We ran r2SCAN+rVV10 on the Sr3Si2As4(010) surface (space group C2/c) (top layer Sr, then SrAs2) and found that its mean in-plane tensile surface stress is 0.6 N/m.